DFT results

1. NdMoO4Cl (Pbam): r²SCAN (remark: 4f levels left out) energy above hull (E_hull) 0.0 meV/atom, density 4.33 g cm⁻³
2. Rb2LiAlF6 (R-3m): r²SCAN energy above hull (E_hull) 0.0 meV/atom, cohesive energy 4.66 eV atom⁻¹, density 3.93 g cm⁻³
3. CaMn2O4 (Fddd): r2SCAN+U energy above hull (E_hull) 50 meV/atom, density 4.30 g cm⁻³; vs experimental value: CaMn2O4 (marokite, Pbcm): density = 4.64 g/cm³ (measured specific gravity)
4. K7O2Br3 (I4/mmm): r2SCAN+rVV10 energy above hull (E_hull) 1 meV/atom, cohesive energy 2.98 eV atom⁻¹, density 2.60 g cm⁻³